First-principles data

HSE gives SmBO3 in P-1 an optical permittivity ε_opt of 3.29, a RI of 1.81, a linear birefringence of 0.121, a sub-bandgap reflectance of 0.084 and an α_el of 6.08 Å³ per formula unit.
r²SCAN gives Ba3P6O6N8 in P-3 an optical permittivity ε_opt of 3.57, an ε_ion of 7.06, a RI of 1.89, a linear birefringence of 0.058, a sub-bandgap reflectance of 0.095 and an α_el of 33.2 Å³ per formula unit.
PBEsol+U gives Sr2CuO3 in Immm an optical permittivity ε_opt of 6.71, an ε_ion of 7.97, a RI of 2.59, a linear birefringence of 1.310, a sub-bandgap reflectance of 0.196 and an α_el of 13.4 Å³ per formula unit.
r²SCAN predicts that BaErCuS3 in Cmcm has an optical permittivity ε_opt of 6.06, an ε_ion of 8.16, a RI of 2.46, a linear birefringence of 0.153, a sub-bandgap reflectance of 0.178 and an α_el of 20.5 Å³ per formula unit.
r²SCAN predicts that BaGa2O4 in Cmc2_1 has an optical permittivity ε_opt of 3.29, an ε_ion of 7.44, a RI of 1.81, a linear birefringence of 0.043, a sub-bandgap reflectance of 0.084 and an α_el of 11.0 Å³ per formula unit.
r2SCAN+U and HSE06 gives SrCoRhO6 in P1 an optical permittivity ε_opt of 9.15, an ε_ion of 9.17, a RI of 3.02, a linear birefringence of 1.536, a sub-bandgap reflectance of 0.253 and an α_el of 20.4 Å³ per formula unit.
r²SCAN predicts that Na3SbS3 in P2_13 has an optical permittivity ε_opt of 4.57, an ε_ion of 7.11, a RI of 2.14, a linear birefringence of 0.000, a sub-bandgap reflectance of 0.131 and an α_el of 21.1 Å³ per formula unit.
r²SCAN gives Rb2Mo3O10 in C2/c an optical permittivity ε_opt of 3.05, an ε_ion of 4.66, a RI of 1.75, a linear birefringence of 0.084, a sub-bandgap reflectance of 0.074 and an α_el of 25.7 Å³ per formula unit.